Within r²SCAN, Y2MgPd2 (Immm) is found to have an ε2^inter(0.5 eV) of 54, an ε2^inter(0.75 eV) of 51, an ε2^inter(1 eV) of 37, an ε2^inter(1.25 eV) of 25, an ε2^inter(1.5 eV) of 18 and an ε2^inter(2 eV) of 11.